Computed values

With HSE06 with spin–orbit coupling, we obtain for an InAs/In₀.₈₁₂₅Al₀.₁₈₇₅As₀.₇₅P₀.₂₅ heterostructure, (001) orientation, at the in-plane lattice constant of InAs a conduction-band offset (In₀.₈₁₂₅Al₀.₁₈₇₅As₀.₇₅P₀.₂₅ minus InAs) of 0.346 eV, a valence-band offset (InAs minus In₀.₈₁₂₅Al₀.₁₈₇₅As₀.₇₅P₀.₂₅) of 0.105 eV, a calculated band gap of InAs of 0.300 eV and a calculated band gap of In₀.₈₁₂₅Al₀.₁₈₇₅As₀.₇₅P₀.₂₅ of 0.751 eV. With HSE06 with spin–orbit coupling, we obtain for an In₀.₆₂₅Al₀.₃₇₅As₀.₈₁₂₅Sb₀.₁₈₇₅/In₀.₈₇₅Ga₀.₁₂₅As heterostructure, (001) orientation, at the in-plane lattice constant of In₀.₈₇₅Ga₀.₁₂₅As a conduction-band offset (In₀.₈₇₅Ga₀.₁₂₅As minus In₀.₆₂₅Al₀.₃₇₅As₀.₈₁₂₅Sb₀.₁₈₇₅) of -0.503 eV, a valence-band offset (In₀.₆₂₅Al₀.₃₇₅As₀.₈₁₂₅Sb₀.₁₈₇₅ minus In₀.₈₇₅Ga₀.₁₂₅As) of 0.006 eV, a calculated band gap of In₀.₆₂₅Al₀.₃₇₅As₀.₈₁₂₅Sb₀.₁₈₇₅ of 0.838 eV and a calculated band gap of In₀.₈₇₅Ga₀.₁₂₅As of 0.341 eV.